At the r2SCAN+U level, MnInMoF$_{6}$ in P$\bar{3}$1c shows a maximum phonon frequency of 498 cm⁻¹, an ω$_{LO}$,max at Γ of 496 cm⁻¹, a mean phonon frequency of 227 cm⁻¹, a Θ$_{D}$ from the first moment of the phonon DOS of 436 K, a maximum phonon gap of 24 cm⁻¹ and a ZPE of 42.2 meV atom⁻¹. At the DFT-r2SCAN level, La$_{13}$Au$_{2}$ in P$\bar{1}$ shows an atomic volume of 34.9 Å3/atom.